Calculated properties

AgCo2Zr (P4/nmm, No. 129) was studied in DFT-r2SCAN, where its unit cell volume equals 122.0 Å³ and its number of formula units Z equals 2.
Within DFT-PBEsol, Ni2Rh7 (P-31m, No. 162) is found to have a cell volume V (Z = 1) of 116.3 Å³.
Within DFT-r2SCAN, SnGeSe2 (P-1, No. 2) is found to have a unit-cell volume of 198.7 Å³ and a number of formula units Z of 2.
Within DFT-PBEsol, Pb3ZrHf2O9 (Cm) is found to have a conventional cell volume (30 atoms) of 430.0 Å³ and a volume per atom of 14.33 Å³.
Pb3Si5C4 (P3m1, No. 156) was studied in PET-OMat-S (machine-learned potential), where its cell volume V equals 212.0 Å³ and its number of atoms in the cell equals 12.
Co3Y2Ge (P63/mmc, No. 194) was studied in DFT-r2SCAN, where its cell volume (12 atoms) equals 185.5 Å³ and its volume per atom equals 15.46 Å³.
Ga2InBN4 (Cm, No. 8) was studied in SevenNet-0 (machine-learned potential), where its unit cell volume (16 atoms) equals 177.9 Å³ and its volume per atom equals 11.12 Å³.
AlCuTi (P3m1, No. 156) was studied in DFT-PBE, where its volume of the unit cell equals 45.01 Å³ and its number of atoms in the cell equals 3.